[r²SCAN] Al3B2 [Cmmm]: total magnetic moment per formula unit = 0.00 μB
[r²SCAN+rVV10] Ca₂BrCl₃ [Pn-3m]: total spin moment per formula unit = 0.00 μB
[GGA-PBE] rocksalt EuTe: total magnetic moment = 6.99 μB/formula unit
[r²SCAN+rVV10] Hg3Te2I2 [C2]: net moment per formula unit = 0.00 μB
[rVV10] CsGdZnTe₃ [Cmcm] (remark: in its own antiferromagnetic order): magnetic moment = 0.00 μB per formula unit
[r²SCAN] DyZrB₄ [P6/mmm] (remark: 4f moments left out): magnetic moment = 0.00 μB per formula unit
[r²SCAN+rVV10] K2AuAsS4 [P21/m]: total spin moment = 0.00 μB per formula unit
[r²SCAN] Sm₂Nb₂O₇ [Fd-3m] (remark: 4f moments left out; the magnetic order is undecided): total magnetic moment = 0.00 μB per formula unit
[r²SCAN] Nb₃Be₂ [P4/mbm]: total spin moment = 0.00 μB per formula unit
[N12] Mn₄Fe₂Pt₂PdNi [I4mm] (remark: another spin order may be lower): total magnetic moment = 18.68 μB/formula unit
[r²SCAN+U] Na2LaPuO6 [P21/c]: net moment per formula unit = 0.00 μB
[r²SCAN] RbNaPtAs₂ [Pbcm]: magnetic moment per formula unit = 0.00 μB
[LDA (VWN)] IrCo₇ [Fm-3m]: net moment = 11.52 μB per formula unit
[r²SCANh] BeGa₂Te₄ [I-4]: net magnetic moment per formula unit = 0.00 μB
[r²SCAN+rVV10] NaCu₂As₂ [I4/mmm]: total spin moment = 0.00 μB/formula unit
[r²SCAN] ZrFe₄Co [R3m] (remark: another spin order may be lower): net magnetic moment = 11.39 μB/formula unit
[r²SCAN] Zn₂Th₅As₂N₆ [P-3m1]: magnetic moment = 0.00 μB/formula unit
[r²SCANh] AgPtO₃ [Cmcm] (remark: the magnetic order is undecided): total magnetic moment = 1.0 μB per formula unit
[HSE] Zr₈Mo₄O₁₆(AsO₄)(PO₄)₇ [P1]: magnetic moment = 0.00 μB per formula unit
[r²SCAN] Cd2Zn3O5 [Cmc21]: net moment = 0.00 μB per formula unit
[r²SCAN] Cu₃FeSe₄ [P-43m]: magnetic moment per formula unit = 3.00 μB
[r²SCAN+U] In₂AlCrO₆ [R3]: total magnetic moment per formula unit = 3.0 μB
[r²SCAN+rVV10] Sc₂Rh₅P₂ [P4/mmm]: total spin moment per formula unit = 0.00 μB
[r²SCAN] CuRhF₆ [R-3]: magnetic moment = 2.0 μB per formula unit